Calculated properties

Compound & Symmetry & Case & Functional & Computed E_opt (lowest bright exciton, QP gap from G0W0) [eV] \\
\hline
Li3Y2InF12 & C2/c & gap: G0W0 & the Bethe-Salpeter equation (on r2SCAN's bands, from G0W0's gap) & 7.90 \\